Computed values

Formula; Symmetry; System; Method; Remark; Result
Al₃As₂Sb; P1; substitutional Sn impurity at the Al site (site 4 of 6), 1 in 12; SCAN+rVV10; -; "calculated largest gap near EF 0.511 eV; calculated highest occupied to lowest unoccupied eigenvalue gap 0.000 eV"
Ca₂MnSbO₆; P2₁/m; substitutional Pt impurity at the Mn site, 1 in 4; HISS; "not the ground state; doubtful: the cell isn't fully relaxed"; "calculated largest gap near EF 0.559 eV; calculated highest occupied to lowest unoccupied eigenvalue gap 0.000 eV; net magnetic moment of the simulation cell (spin only) 13 μ_B; highest spin moment of any atom 3.901 μ_B"